First-principles data

HSE06 run on Co4As3PSeS3 [R3] finished: density = 6.472 g/cm³, mean distance to the nearest neighbour = 2.265 Å, lattice constant a = 7.850 Å, lattice constant c = 9.614 Å, mean distance from P to its 4 nearest neighbours = 2.257 Å, mean distance from As to its 4 nearest neighbours = 2.331 Å
r2SCAN+rVV10 run on Mg3Hg2Te5 [I-4m2] finished: magnetic moment = 0.00 μB per atom
DD-RSH-CAM with spin-orbit coupling run on ZnAlON [Pmc21] finished: theoretical excess of the least direct gap over the band gap by DD-RSH-CAM = 0.47 eV
r2SCAN+rVV10 run on Sr3Ga2As4(110) surface [C2/c], top layer a half-occupied layer of Sr, then As finished: surface energy = 0.80 J/m²